First-principles data

With DFT-LDA, we obtain for a neutral Bi vacancy in BiAs3 (R-3m) (32-atom cell, As-rich) (remark: doubtful: it includes the strain energy of another functional's geometry) a formation energy of 1.82 eV.